PBEsol gives keutschite (AgCu2AsS4) a lowest optical phonon at the zone centre (negative if imaginary) of 37.06 cm⁻¹, a mean lattice thermal conductivity at 300 K of 1.657 W/(m K), a lattice thermal conductivity across the c axis at 300 K of 1.827 W/(m K) and a mean lattice thermal conductivity at 300 K with a single isotope of each element of 1.662 W/(m K).

r2SCAN+U gives K2FeF6 (No. 12) an electron effective mass of 6.30 electron masses.

HSE06 predicts that rocksalt cadmium sulfide (-1.5% (110) biaxial strain) has a density of 5.999 g/cm³, a mean distance to the nearest neighbour of 2.688 Å, a shortest distance from S to its first shell of neighbours of 2.688 Å, a longest distance from S to its first shell of neighbours of 2.728 Å and a strain normal to the (110) plane of 1.362 %. Experiment gives unstrained CdS (greenockite, hexagonal, P63mc) a density of 4.82 g/cm³.

r2SCAN+rVV10 gives Ge2SiSe6 (C2/c) a nearest neighbours (Si–Se) of 2.27 Å and a nearest neighbours (Ge–Se) of 2.35 Å.

r2SCAN gives Pd at infinite dilution in HfTa5Mo6 (No. 71) a heat of solution of Pd of -1.22 eV, a heat of solution of Pd at saturation of 0.37 eV and a change of volume by one atom of Pd of -0.5 Å³.

r2SCAN+rVV10 predicts that RbCuSe (Pnma) has a density of 4.40 g/cm³, an energy above competing phases of 42 meV/atom and a cohesive energy of 3.31 eV/atom.

r2SCAN+rVV10 gives Ti6Cd2P (P-62m) a density of states within about 0.4 eV of the Fermi level of 1.242 states/eV per atom.

r2SCAN+U gives CaTiSn(PO4)3 (No. 161) a mean Bader charge (Ca) of 1.69 e, a mean Bader charge (Ti) of 2.18 e, a mean Bader charge (Sn) of 2.76 e, a mean Bader charge (P) of 3.91 e and a mean Bader charge (O) of -1.53 e.

r2SCAN predicts that K2Tl2PtO6 (No. 12) has a shear modulus of 33.1 GPa, a Young's modulus of 86.0 GPa, a Poisson ratio of 0.30, a density of 7.31 g/cm³, a hydrostatic bulk modulus of 65.3 GPa and a universal anisotropy index of 1.7.

r2SCAN+rVV10 predicts that GaICl (C2/m) has a quadrupole coupling size (I) of 805 MHz, a highest NQR line (I) of 235 MHz, a field gradient Vzz (Cl) of 17.9 ×10²¹ V/m², a field gradient's asymmetry (Cl) of 0.00, a quadrupole coupling size (Cl) of 35.4 MHz and a highest NQR line (Cl) of 17.7 MHz.

r2SCAN gives the (001) K4MgW3O12 surface (No. 2) (terminated by a half-occupied layer of K, with O beneath) a mean surface energy of 0.29 J/m², a filled surface states above valence top of 0.14 eV and a mean tensile surface stress averaged over directions of 0.1 N/m.

r2SCAN+rVV10 predicts that the (211) Pd2InO4 surface (No. 88) has a work function of 5.71 eV.

r2SCAN gives the 189Os nuclear gamma resonance (NGR) spectrum of pyrite-type osmium ditelluride an isomer shift against a source of ¹⁸⁹Ir (Os) of 1.16 mm/s.

r2SCAN+rVV10 gives the (101) CrNi5 surface (No. 123) (9.5 Å thick film) (remark: doubtful) a density of states within about 0.2 eV of the Fermi level of 1.041 states/eV per atom, a spin polarisation near the Fermi level of -44.78 % and a largest spin moment on one atom of 2.812 μB.

r2SCAN+rVV10 with HSE06 band edges predicts that the rhombohedral RbTmS2(0001)/tetragonal CuAlSe2(101) interface (remark: 4f levels left out) has a valence offset (film less substrate) of 1.51 eV and a conduction offset (film less substrate) of 2.38 eV.

PBEsol gives CrCo2 (Cm) (at 12 GPa) a lattice constant a of 8.856 Å, a lattice constant b of 2.414 Å, a lattice constant c of 5.725 Å, a density of 9.513 g/cm³, a mean distance to the nearest neighbour of 2.388 Å and a shortest distance from Cr to its first shell of neighbours of 2.381 Å.